| compound | symmetry | functional | net magnetic moment μ [μB per atom] |
|---|---|---|---|
| BaB8C | P4/mmm | DFT-PBE | 0.00 |
| K₂PdSe₂ | Immm, #71 | DFT-r2SCAN | 0.00 |
| scheelite zirconium orthogermanate | - | r2SCAN+rVV10 | 0.00 |
| Hf₂PdGe₂ | I4/mmm, #139 | DFT-r2SCAN | 0.00 |
| ordered KI₀.₈Br₀.₂ | Immm, #71 | r2SCAN+rVV10 | 0.00 |
| MgPdCl₆ | R3, #146 | r2SCAN+rVV10 | 0.00 |
| Na₃MnScO₃F₂ | P3m1, #156 | r2SCAN+U | 0.00 |
| AgInTe₂ (silver indium ditelluride) | I-42d, #122 | DFT-HSE06 | 0.00 |
| LiTcO₄ (lithium pertechnetate) | P6₃mc, #186 | DFT-PBE | 0.00 |
| ordered ScTe₀.₅Se₀.₅ | P-6m2, #187 | optB86b-vdW | 0.00 |
| Na₂CuSn₁₄As₂ | F-43m, #216 | DFT-r2SCAN | 0.00 |
| FeIr(BO₃)₂ | R-3, #148 | r2SCAN+U | 0.00 |
| ThMn₂CoGe | I4mm, #107 | DFT-r2SCAN | 0.00 |
| HgI₂ (mercury diiodide) | Pna2₁, #33 | r2SCAN+rVV10 | 0.00 |
| Mg₃FeH₆ | P6₃/mmc, #194 | DFT-r2SCAN | 0.00 |
| Cs₈O | Fm-3m, #225 | DFT-r2SCAN | 0.00 |